DFT results

PtSrO3 in P63mc, hexagonal by r2SCAN → valence-band separation E_v1 − E_v2 0.11 eV
Sn2Sr3Ba in Pmc21, orthorhombic, electron transport by r2SCAN with spin–orbit coupling (remark: The undoped crystal's own electrons and holes change the coefficient by 10 μV/K or more up to 10¹⁸ per cm³ at 600 K and up to 10¹⁹ at 900 K, and the second set's often at heavier doping and lower temperature too. Those values hang on the gap, and on giving electrons and holes the same relaxation time. r2SCAN usually makes a gap too narrow) → S (300 K, doping 1e+18 cm⁻³) -328 μV K⁻¹, S (300 K, doping 1e+19 cm⁻³) -150 μV K⁻¹, S (300 K, doping 1e+20 cm⁻³) -51 μV K⁻¹, S (300 K, doping 1e+21 cm⁻³) -37 μV K⁻¹
a-La40O60, Pt_i, mean over sites by HSE06 (remark: this method failed its lab check; a learned potential made the glass) → (2+/0) transition level above the valence band 2.17 eV, (2+/0) transition level below the conduction band 2.59 eV
HfSnS4 in C2/m, -3% biaxial strain in the (100) plane by HSE06+D3 → atomic volume 22.3 Å³ per atom
Na5PS4F2 in Amm2, orthorhombic by r2SCAN with spin–orbit coupling → SOC-induced valence-band spin splitting 0.00 meV, spin-orbit-induced spin splitting in the conduction band 0.00 meV
AuMg2Sc in F-43m, cubic by r2SCAN → bare plasma frequency ω_pl 3.31 eV, rms band velocity at the Fermi level 4.40 ×10⁵ m/s, electrical resistivity times electron MFP 21.6 ×10⁻¹⁶ Ω m²
anti-ThCr2Si2-type BiGd2O2 by r2SCAN → K_0 73 GPa
AlAuLa4 in P21/m, monoclinic by r2SCAN → electronic density of states N(E_F) with SO coupling 1.03 per eV per atom
NbPtAl in P-62m by PET-OMAD-S (machine-learned potential) → softest optical mode frequency at q = 0 (negative if unstable) 76.11 cm-1
As2P in C2/m, monoclinic by HSE06 with spin–orbit coupling → S (undoped, τ ∝ 1/DOS, 900 K) -398 μV K⁻¹
CsIF6 in R-3m by PBEsol → shear modulus (VRH average) 3.11 GPa, Hill-averaged Young's modulus 8.46 GPa, elastic stiffness constant C11 16.02 GPa, elastic stiffness constant C12 7.33 GPa, elastic stiffness constant C13 6.50 GPa, elastic stiffness constant C33 17.77 GPa
LiTl2GaI4 in P2/m by r2SCAN+rVV10 → number of electrons in occupied 6s states per Tl atom 2.0, normalized first moment of the occupied Tl 6s projected density of states about the VBM -5.02 eV, number of electrons in occupied 6p states per Tl atom 1.0, number of electrons in occupied 4s states per Ga atom 1.9, normalized first moment of the occupied Ga 4s projected density of states about the VBM -3.79 eV, number of electrons in occupied 4p states per Ga atom 1.1
BiSbTeSe2 in R3m, rhombohedral by r2SCAN+rVV10 → energy of exfoliation 20.5 meV Å⁻²
MgTaRu2 in P4/mmm by r2SCAN → mean Bader charge on magnesium atoms 1.58 e, mean Bader charge on tantalum atoms 1.33 e, mean Bader charge on ruthenium atoms -1.45 e
SnSi6C2Ge5 in R3m by PBEsol → Debye temperature from elastic constants 455.1 K
YPd3Au4 in I4/mmm by r2SCAN → interband contribution to ε_2 at 3 eV 13, interband contribution to ε_2 at 5 eV 6.2
Ga2Mn5Si in I4/mmm, tetragonal by r2SCAN (remark: the magnetic order is undecided) → net spin moment 0.84 μB per atom
Zn3Ir3Mg2 in Amm2, orthorhombic by r2SCAN → mean Bader charge on magnesium atoms 1.59 e, mean Bader charge on iridium atoms -1.40 e, mean Bader charge on zinc atoms 0.34 e
Cu2K2GeS4 in P2/c, monoclinic, valence-band holes by r2SCAN with spin–orbit coupling → highest power factor normalised by the relaxation time at 600 K 18 ×10¹⁰ W/(m K² s)
Ni6Al5Ga in Cmmm by HSE06 → E_form -0.68 eV/atom
PaCs2Br5F in I4mm, tetragonal by r2SCAN+rVV10 → atomic volume 36.4 Å³ per atom
Sn2Ga2Sr in I4/mmm, tetragonal by r2SCAN → mean Bader charge on strontium atoms 1.42 e, mean Bader charge on gallium atoms -0.26 e, mean Bader charge on tin atoms -0.45 e
Na2CaCu2Si2Se6 in C2 by r2SCAN+rVV10 → net spin moment 0.00 μB per atom
Mg9Si5 in R-3, rhombohedral by r2SCAN → ab-plane hole mass 0.68 m0, m_h* along c 0.15 m0